| compound | space group | method | result |
|---|---|---|---|
| NiAg3 | Pm-3m, no. 221 | GGA-PBE | conventional cell volume (Z = 1) 64.16 Å³ |
| BaSrHf2Te6 | Pmn21, no. 31 | r2SCAN+rVV10 | conventional cell volume 648.8 Å³; number of atoms in the cell 20 |